WC gives 2H-GaP a cell volume V (Z = 2) of 82.38 Å³ and a volume per atom of 20.59 Å³.

r²SCAN+SOC predicts that Nb4Ni4SiGe3 (I4mm) has a volume of the unit cell (24 atoms) of 337.4 Å³ and a volume per atom of 14.06 Å³.

r²SCAN+U+rVV10 gives monoclinic Bi₂NiHfO₆ (bismuth nickel hafnium oxide) (Pc) a unit-cell volume of 264.4 Å³ and a number of formula units Z of 2.

r²SCAN+D3(BJ) predicts that YLuGe2O7 (C2) has a conventional cell volume (Z = 2) of 300.9 Å³.

optB86b-vdW predicts that CdPd5As (P4/mmm) has a unit cell volume (7 atoms) of 113.4 Å³ and a volume per atom of 16.19 Å³.

DFT-r2SCAN gives Th3P4-type La₃S₄ a unit cell volume (Z = 4) of 671.7 Å³.

DFT-r2SCAN predicts that trigonal AlAsO₄ (P3₁21) has a unit cell volume of 247.5 Å³, a number of formula units Z of 3 and a volume per atom of 13.75 Å³.

SCAN predicts that cubic InI (indium iodide) (Fm3̄m) has a unit cell volume (8 atoms) of 337.3 Å³.

DFT-PBE predicts that monoclinic NbTaGe₂Si₂ (Cm) has a cell volume of 189.0 Å³, a number of formula units Z of 2 and a volume per atom of 15.75 Å³.

MACE-MPA-0 (machine-learned potential) gives hexagonal ZrTaCN (P6₃mc) a conventional cell volume of 93.28 Å³, a number of formula units Z of 2 and a volume per atom of 11.66 Å³.

DFT-PBEsol predicts that monoclinic Al₃ZnP₂ (aluminum zinc phosphide) (C2/m) has a unit-cell volume of 393.5 Å³ and a number of formula units Z of 4.

PET-OMAD-S (machine-learned potential) gives CuAu-ordered Ga₂PAs (P4̄m2) a volume of the conventional unit cell of 85.48 Å³ and a number of formula units Z of 1.

PET-OMAD-S (machine-learned potential) predicts that WMoN2 (Pmma) (remark: doubtful: the cells may differ in a second way, such as a distortion that only some of them made, so their differences needn't come from the stated change) has a cell volume (8 atoms) of 79.03 Å³ and a volume per atom of 9.879 Å³.

MACE-MPA-0 (machine-learned potential) predicts that monoclinic Hg₄CdSe₄Te (Cm) has a volume of the unit cell of 642.1 Å³, a number of formula units Z of 2 and a volume per atom of 32.10 Å³.

DFT-r2SCAN gives monoclinic Li₅SbO₅ (C2/m) a cell volume V of 437.4 Å³ and a number of formula units Z of 4.

PET-OMat-S (machine-learned potential) predicts that CdMg7 (P-6m2) has a unit cell volume (8 atoms) of 178.2 Å³.

r²SCAN+rVV10 predicts that WNb3C2N2 (P3m1) has a volume of the conventional unit cell (Z = 1) of 88.29 Å³.

MS-B86bl predicts that ZrFeOs2B2 (Cmmm) has a unit-cell volume (12 atoms) of 146.6 Å³.

CHGNet 0.3.0+D3(BJ) (machine-learned potential) gives hexagonal HgS (mercury sulfide) (P6₃mc) a cell volume V (Z = 6) of 310.8 Å³ and a volume per atom of 25.90 Å³.

DFT-r2SCAN predicts that cubic Li-Y-Pb compound LiYPb (F4̄3m) has a unit cell volume (12 atoms) of 291.2 Å³.

OFR2 predicts that Zr3Ir2RhIn3 (P-62m) has a cell volume of 166.5 Å³ and a number of formula units Z of 1.

DFT-PBEsol gives tetragonal CrNi₂PtN (chromium nickel platinum nitride) (P4/mmm) a volume of the conventional unit cell of 54.16 Å³, a number of formula units Z of 1 and a volume per atom of 10.83 Å³.

rev-vdW-DF2 predicts that tetragonal Ta₆NbPdSe (tantalum niobium palladium selenide) (P4/nmm) has a volume of the unit cell (Z = 2) of 321.8 Å³.

r²SCAN+rVV10 predicts that orthorhombic ordered Mg₀.₇₅Zn₂.₂₅As₂ (I2₁2₁2₁) has a volume of the conventional unit cell of 3325 Å³ and a number of atoms in the cell of 160.